SrCaMoAgO$_{6}$ (Cm); r2SCAN meta-GGA; volume of the conventional unit cell (20 atoms) 267.6 Å³; volume per atom 13.38 Å³
BaSr$_{2}$NbSn$_{2}$O$_{9}$ (P3m1); HSE06 hybrid DFT; volume of the conventional unit cell 209.8 Å³; number of atoms in the cell 15
ordered Zn$_{0.5}$Cd$_{0.5}$S (P$\bar{4}$m2); PET-OMAD-S (machine-learned potential); volume of the conventional unit cell (4 atoms) 87.36 Å³; volume per atom 21.84 Å³
Sc$_{3}$ZrCu$_{2}$ (P4/mmm); DFT (PBEsol); volume of the conventional unit cell 111.2 Å³; number of atoms in the cell 6